DFT results

HfSnS2Se2 [C2/m] was studied in r2SCAN+rVV10, where its mean Sn-site bond distance (CN = 6) equals 2.656 Å.